Computed values

crystal & space group & theory & result \\
\hline
Y4GaPTe2 & P2/m & r2SCAN+rVV10 & E_above_hull 40 meV atom⁻¹; cohesive energy 5.10 eV per atom; electronic density of states at the Fermi level N(EF) 0.23 per eV per atom; unenhanced Sommerfeld coefficient γ 4.40 mJ/(mol K²); ρ 5.55 g/cm3; E_form (SOC) -1.479 eV per atom \\
Dy3Fe2Si3 & Cmcm, No. 63 & r²SCAN & E_above_hull 34 meV atom⁻¹; electronic density of states at the Fermi level N(EF) 0.60 per eV per atom; unenhanced Sommerfeld coefficient γ 11.28 mJ/(mol K²); ρ 7.59 g/cm3; μ_net without 4f moments 0.00 μB per formula unit \\